Calculated properties

Be1 Ir1 in P213, cubic was studied in DFT-PBE, where its unit cell volume equals 91.68 Å³, its number of formula units Z equals 4 and its volume per atom equals 11.46 Å³.